Simulation summary

Calculations on Sr2GeSe4 in No. 4 with r2SCAN+rVV10 yield an electrons per atom (filled shells, Ge 4s) of 1.3, a band centre from the valence band top (filled shells, Ge 4s) of -9.45 eV, an electrons per atom (filled shells, Ge 4p) of 2.3, an electrons per atom (filled shells, Se 4p) of 4.9 and a band centre from the valence band top (filled shells, Se 4p) of -1.77 eV.
Calculations on a random alloy of Ti1.5V0.5AlC in P63/mmc with DFT (r2SCAN) yield a mixing energy of 4.0 meV/atom, an interaction parameter of 0.042 eV per shared site, a density of 4.26 g/cm³ and a volume above Vegard's law of -0.3 %.
Calculations on intermetallic Hf2Zr2Al3 in No. 191 (+2% equibiaxial strain in (0001)) with hybrid DFT (HSE06) yield a theoretical band gap of 0.0 eV.
With DFT (r2SCAN), we obtain for Ba4N2FI in No. 166 an electron effective mass of 0.63 electron masses.
Calculations on ordered Na0.5Li0.5InI2 in No. 10 with r2SCAN+rVV10 yield a field gradient Vzz (Na) of 0.108 ×10²¹ V/m², a field gradient's asymmetry (Na) of 0.76, a quadrupole coupling size (Na) of 0.272 MHz, a highest NQR line (Na) of 0.149 MHz, a field gradient Vzz (Li) of 0.007 ×10²¹ V/m² and a field gradient's asymmetry (Li) of 0.23.
Calculations on h-YMO in No. 185 with r2SCAN+U yield a formation energy of -3.0 eV per atom.
With r2SCAN+rVV10, we obtain for amorphous Se-Ge-Te (33 at.% Ge and 8 at.% Te, balance Se) (remark: a learned potential made the glass) a harmonic heat capacity (100 K) of 0.210 J/(g K), a harmonic heat capacity (150 K) of 0.252 J/(g K), a harmonic heat capacity (200 K) of 0.274 J/(g K), a harmonic heat capacity (250 K) of 0.285 J/(g K), a harmonic heat capacity (300 K) of 0.292 J/(g K) and a harmonic heat capacity (400 K) of 0.299 J/(g K).
With PBEsol+DMFT at 600 K with a fixed double counting, we obtain for CdTi2S4 (cadmium titanium sulfide) in No. 227 (double counting: fixed, bands: pbesol, kelvin: 600) a magnetic ions' share of the states at the poorer edge of the gap by DMFT, taken as 0 if there is no gap or a wide band sets it of 0.00 %.
Calculations on Al5C3N in No. 186 with DFT (PBEsol) yield a lowest optical phonon at the zone centre (negative if imaginary) of 80.51 cm⁻¹, a mean electronic relative permittivity of 7.266 and a long-wavelength refractive index (mean over directions) of 2.696.
Calculations on Cs3Mg2H7 in I4/mmm with DFT (r2SCAN) yield a hole mass (in the ab plane) of 0.89 m_e and a hole mass (along c) of 4.9 m_e.
Calculations on MgNbOsGa in F-43m with hybrid DFT (HSE06) yield a theoretical band gap of 0.9 eV.
Calculations on SrCd2Br6 (strontium cadmium bromide) in No. 12 with vdW-DF3-opt1 yield a theoretical band gap of 2.3 eV.